DFT-PBE predicts that HgZnTe2 (space group P63mc) has a conventional cell volume of 264.9 Å³ and a number of formula units Z of 2.

DFT (r2SCAN) predicts that ScCuAl₄ (space group I4/mmm) has a volume of the unit cell (Z = 4) of 376.8 Å³.

PET-MAD-S 1.6 (machine-learned potential) predicts that PtCaO₂ (space group R3̄m) has a unit cell volume (hexagonal axes, Z = 3) of 183.8 Å³.

PET-OMat-S+D3(BJ) (machine-learned potential) gives Cs₅AgAs₂ (space group R3̄m) a unit cell volume (hexagonal axes) of 956.2 Å³ and a number of formula units Z of 3.

DFT (r2SCAN) gives Sc11Rh4In9 (space group Cmmm) a cell volume V of 991.2 Å³, a number of atoms in the cell of 48 and a volume per atom of 20.65 Å³.

DFT-PBEsol predicts that Cs5Cl3Br2 (space group Cmmm) has a unit cell volume of 712.9 Å³ and a number of atoms in the cell of 20.

rigid-ion Morse (force field) gives Ca₂Ti₂SnO₈ (space group C2/m) a volume of the conventional unit cell (26 atoms) of 341.4 Å³ and a volume per atom of 13.13 Å³.

PET-OMat-S (machine-learned potential) gives ScNiP (space group Pnma) a unit cell volume (12 atoms) of 168.2 Å³.

vdW-DF-cx predicts that Li4AuBr5 (space group R3m) has a volume of the conventional unit cell (hexagonal axes) of 799.9 Å³ and a number of formula units Z of 3.

optB88-vdW predicts that Ni3Sn2Bi2 (space group C2/m) has a cell volume of 283.4 Å³ and a number of formula units Z of 2.

DFT (r2SCAN) predicts that Nb2WHTe6 (space group Cm) has a unit cell volume of 504.2 Å³, a number of formula units Z of 2 and a volume per atom of 25.21 Å³.

DFT (LDA) predicts that ZrTi3V2N6 (space group Pmm2) has a unit cell volume of 112.1 Å³ and a number of formula units Z of 1.

optB88-vdW gives TaTiCN (space group P3m1) a conventional cell volume (Z = 1) of 43.49 Å³.

DFT-PBEsol predicts that RbKPdBr₄ (space group Pmmm) has a unit cell volume (Z = 1) of 243.0 Å³.

DFT-PBEsol predicts that In₂Al₂NSb₃ (space group Pmm2) has a unit cell volume of 202.5 Å³ and a number of formula units Z of 1.

revPBE predicts that SnPbSi₆ (space group R3m) has a volume of the unit cell (hexagonal axes, Z = 3) of 592.9 Å³.